CoY₂ (C2/m); r²SCAN; net moment: 0.00 μB/formula unit
CeRuAsO (P4/nmm); r²SCAN+SOC; net moment: 0.70 μB/formula unit
Co₄ZrGe₂ (P4₂/mnm); r²SCAN; total magnetic moment: 6.35 μB per formula unit
Th3Cu11 (Immm); r²SCAN+rVV10; net moment per formula unit: 0.00 μB
ReCuSr₂O₆ (I4/m); r²SCANh; total spin moment: 0.00 μB/formula unit
ReRbO₄ (F-43m); PBE0; net moment: 0.00 μB/formula unit
B2 FeAl; PBEsol (remark: other calculations of this phase find no net moment); magnetic moment per formula unit: 0.69 μB
FeMg₂B₆ (C2/m); PBE (remark: another spin order may be lower); total spin moment: 2.14 μB per formula unit
LuBiO4 (P21/c); HSE06+D3; magnetic moment: 0.00 μB per formula unit
CsCl-type SiCo (Pm-3m); LDA; total magnetic moment: 0.31 μB/formula unit
Bi₂CaNa₂O₅ (P1); r²SCAN+rVV10; magnetic moment per formula unit: 0.00 μB
Mn₃O₄F (C2/c); r²SCAN+U; net magnetic moment: 0.00 μB per formula unit
OsSr₃O₆ (P-1); r²SCAN; magnetic moment: 0.00 μB/formula unit
SnCu₄SiTe₆ (P1); r²SCAN+rVV10; magnetic moment: 0.00 μB/formula unit
PtNiO₃ (P2₁/c); r²SCAN; net magnetic moment: 0.00 μB per formula unit
Ba3BiO (Pm-3m); r²SCAN+rVV10; total magnetic moment: 0.00 μB per formula unit